DFT results

## orthorhombic dicalcium aluminate (#69), Ga dopant on an Al site (4-fold site), 1 in 8
r2SCAN results
substitutional energy: 2.92 eV

## tetragonal Ag2 Ge1 Te4 Zn1 (#121), Bi dopant on a Te site, 1 in 16
r²SCAN+D3(BJ)-ATM results
substitutional energy: 1.12 eV